Calculated properties

According to r2SCAN with HSE06 band edges, a Cd$_{3}$Mo/a-ZrO$_{2}$ stack (remark: a learned potential made the glass; doubtful) has a Schottky barrier height for holes of 4.022 eV.
At the HSE level, TbHI2 in R3m (remark: 4f levels left out) shows a theoretical energy band gap of 3.6 eV.
At the HSE level, palladium replacing aluminum in a-Al$_{2}$O$_{3}$ (remark: this method missed its lab check; a learned potential made the glass; often inside a band) shows a site-to-site standard deviation of the vertical transition level (-1 → -2) relative to the valence band maximum of 0.72 eV and a site-to-site standard deviation of the vertical transition level (-2 → -3) relative to the valence band maximum of 0.63 eV.
At the r²SCAN level, orthorhombic Sc$_{3}$As in Cmcm shows a Sc 3d PDOS at E$_{F}$ (states/eV/Sc atom) of 0.88, an As 4s PDOS at E$_{F}$ (states/eV/As atom) of 0.007 and an As 4p PDOS at E$_{F}$ (states/eV/As atom) of 0.074.